Calculated properties

monoclinic Ca$_{8}$PtGe$_{15}$O$_{40}$ in C2, monoclinic by r2SCANh → total magnetic moment 0.00 μB/formula unit
orthorhombic Ag$_{2}$S in Cmcm, orthorhombic by r2SCAN+rVV10 → total magnetic moment 0.00 μB/formula unit
lanthanum manganese indium sulfide (La3MnInS7) in No. 173 by LDA (remark: not the ground state) → total magnetic moment 5.00 μB/formula unit
Co5Ir2Ga in Amm2 by r2SCAN → total magnetic moment 10.81 μB/formula unit
tetragonal BaVC in P4/nmm, tetragonal by r2SCAN (remark: the magnetic order is undecided) → total magnetic moment 0.0 μB/formula unit
rhombohedral SrCo$_{2}$HfO$_{6}$ in R-3c, rhombohedral by PBE+U → total magnetic moment 0.00 μB/formula unit
tetragonal Ba$_{3}$IrO$_{5}$ in I4/mmm, tetragonal by r2SCAN → total magnetic moment 0.00 μB/formula unit
Ti2V2O7 in P-1 by r2SCAN → total magnetic moment 0.00 μB/formula unit
orthorhombic MgZn$_{5}$O$_{6}$ in Pmn2$_{1}$, orthorhombic by HSE06 → total magnetic moment 0.00 μB/formula unit
rhombohedral Sc$_{6}$V$_{13}$C$_{18}$ in R-3, rhombohedral by r2SCAN → total magnetic moment 0.00 μB/formula unit
TlSr2Cu2AmO7 in Pmm2 by r2SCAN+U → total magnetic moment 0.00 μB/formula unit
tetragonal BiFeO$_{3}$ by SCAN → total magnetic moment 0.00 μB/formula unit
tetragonal RbNbO$_{3}$ in P4$_{2}$/m, tetragonal by r2SCAN → total magnetic moment 0.00 μB/formula unit
trigonal BaRhBiO$_{6}$ in P-31c, trigonal by BEEF-vdW (remark: another spin order may be lower) → total magnetic moment 2.00 μB/formula unit
U3HfN4 in I4/mmm by r2SCAN (remark: the magnetic order is undecided) → total magnetic moment 4.25 μB/formula unit
hexagonal Mn$_{4}$GaGeC$_{2}$ in P-6m2, hexagonal by r2SCAN → total magnetic moment 4.74 μB/formula unit